Computed values

DFT (r2SCAN) run on NaNd(SO4)2 (space group P-1) (remark: 4f moments left out) finished: magnetic moment = 0.00 μ_B/atom
hybrid DFT (HSE06) run on Ni4CuAgAl2 (space group Cmmm) finished: computed electronic band gap = 0.00 eV